Simulation summary

## cristobalite-type AlPO4 [I-4], -1% biaxial strain in the (001) plane
hybrid DFT (HSE06) results
theoretical minimum vertical band gap: 7.584 eV
ΔE vs. the undeformed cell: 0.627 meV atom⁻¹
mean in-plane stress (negative in compression): -0.385 GPa

## Ba<sub>2</sub>Au [P-3m1]
WC results
wavenumber of the lowest-lying optical phonon at the Brillouin zone centre (negative if imaginary): 69.54 1/cm

## ZnMnTeO<sub>6</sub> [P-31c]
r2SCAN+U results
max. atomic moment: 2.59 μ_B
J<sub>s</sub>: 0.00 T
magnetic energy difference ΔE = E<sub>other</sub> − E<sub>FM</sub> (lowest-energy other order): -2 meV per magnetic atom

## stannite-type Cu<sub>2</sub>ZnSiS<sub>4</sub>, sulfur vacancy, in the growth that favours it most
r2SCAN with HSE06 band edges results
ΔH<sub>f</sub> (E<sub>F</sub> = E<sub>VBM</sub> + E<sub>g</sub>/2): 2.22 eV